Computed values

ThGe [Cmcm]
functional: DFT (r2SCAN)
energy relative to competing phases: 113 meV atom⁻¹
density of states at the Fermi energy: 0.39 per eV per atom